Computed values

[r²SCAN] α-sodium tetrahydroaluminate, (101) face, terminated by H over H, Al and H: filled surface-state level above Ev = 0.19 eV, isotropic surface stress f (tensile positive) = 0.4 N/m
[r²SCAN] La₂MgGeO₆ in R3̄, (101̄4) face, terminated by O over O and La₂MgGeO₂: filled surface-state level above Ev = 0.31 eV, empty surface state depth below EC = 0.72 eV, isotropic surface stress f (tensile positive) = 1.3 N/m
[r²SCAN] rubidium hexafluoroantimonate (RbSbF₆) in R3̄, (011̄2) face, terminated by F over F: filled surface-state level above Ev = 0.30 eV, isotropic surface stress f (tensile positive) = 0.2 N/m
[r2SCAN+U+rVV10] C4H8K2N4NiO10 in P21/c, (11-1) surface, ending in O (out of CHON) over half a plane of C2O2, H2O2, KHO2N, C, CHN (out of CHON) and KHO: filled surface-state level above Ev = 0.52 eV, isotropic surface stress f (tensile positive) = -0.1 N/m
[r2SCAN+U] In₂VO₅ in Pna2₁, (100) face, terminated by O over In, O, O and InV: filled surface-state level above Ev = 0.27 eV, empty surface state depth below EC = 0.12 eV, isotropic surface stress f (tensile positive) = 1.1 N/m
[r²SCAN] Bi₂O(SO₄)₂ in P1̄, (001) face, terminated by O over O and O: filled surface-state level above Ev = 0.36 eV, isotropic surface stress f (tensile positive) = 0.7 N/m
[r²SCAN] K3Zr(SO4)F5·H2O in P21/c, (011) surface, ending in H over K2F2 (out of K2O2F3), F (out of FH), O, half a plane of Zr2H2, F, K, H (out of FH), O2F (out of K2O2F3), FH and O: filled surface-state level above Ev = 0.33 eV, isotropic surface stress f (tensile positive) = 0.1 N/m
[r²SCAN] Ag₃F₈ in P2₁/c, (010) face, terminated by F over Ag and F: filled surface-state level above Ev = 0.12 eV, isotropic surface stress f (tensile positive) = -0.3 N/m
[r²SCAN] SrTa₄O₁₁ in P6₃22, (101̄0) face, terminated by 2 O over 2 O and 2 Ta: filled surface-state level above Ev = 0.58 eV, isotropic surface stress f (tensile positive) = 2.3 N/m
[r2SCAN+U] double perovskite Sr₂NiTeO₆ in C2/m, (001) face, terminated by half a plane of Ni over O: filled surface-state level above Ev = 0.12 eV, empty surface state depth below EC = 0.26 eV, isotropic surface stress f (tensile positive) = -1.1 N/m
[r²SCAN] delafossite YCuO2 in R-3m, (11-20) surface, ending in YCuO2 over YCuO2: filled surface-state level above Ev = 0.34 eV, empty surface state depth below EC = 0.21 eV, isotropic surface stress f (tensile positive) = -0.2 N/m
[r²SCAN] La4Ga2O9 in P21/c, (011) surface, ending in 2 O (out of 3 O) over O, O, 2 Ga, 2 La, O (out of 3 O) and O: filled surface-state level above Ev = 0.98 eV, empty surface state depth below EC = 0.14 eV, isotropic surface stress f (tensile positive) = 0.3 N/m
[r2SCAN+U] SrV2O5 in Pmmn, (001) surface, ending in 2 O over Sr: filled surface-state level above Ev = 0.39 eV, isotropic surface stress f (tensile positive) = -0.4 N/m
[r2SCAN+U] VB₂O₄ in C2/c, (110) face, terminated by O over B: filled surface-state level above Ev = 0.11 eV, empty surface state depth below EC = 0.93 eV, isotropic surface stress f (tensile positive) = 0.7 N/m
[r2SCAN+U] Ni(VO)₂(PO₄)₂ in P2₁/c, (101̄) face, terminated by V over 2 O: filled surface-state level above Ev = 0.16 eV, empty surface state depth below EC = 0.34 eV, isotropic surface stress f (tensile positive) = -0.4 N/m
[r2SCAN+rVV10] Ba3Sr3As2P4 in P-62m, (10-10) surface, ending in Ba over 2 P: filled surface-state level above Ev = 0.42 eV, isotropic surface stress f (tensile positive) = -0.2 N/m